Calculated properties

Within r²SCAN, hexagonal Ga1 Gd1 Zn1(10-12) surface [P63/mmc, no. 194] (outermost layer ZnGa, subsurface 2 Gd) is found to have a γ_surf of 1.2 J/m^2.
Y6Pd2Zn [Immm] was studied in r²SCAN, where its shortest Pd–Pd distance equals 2.71 Å, its shortest Y–Pd bond length equals 2.76 Å and its shortest Y–Zn bond length equals 3.06 Å.
Within r²SCAN, tetragonal Be1 Cu2 S4 Si1 [I-42m, no. 121] is found to have a root-mean-square displacement of Cu along one axis at 0 K of 0.050 Å, a root-mean-square displacement of Be along one axis at 0 K of 0.070 Å, a root-mean-square displacement of Si along one axis at 0 K of 0.047 Å and a root-mean-square displacement of S along one axis at 0 K of 0.048 Å.
Cr2GaN [P63/mmc] (double counting: fixed, bands: r2scan, kelvin: 600) was studied in r²SCAN+DMFT at 600 K with a fixed double counting, paramagnetic, where its DMFT bandgap E_g in the PM phase equals 0.0 eV, its long-lived local magnetic moment (DMFT) equals 1.83 μB and its DMFT instantaneous local magnetic moment equals 2.6 μB.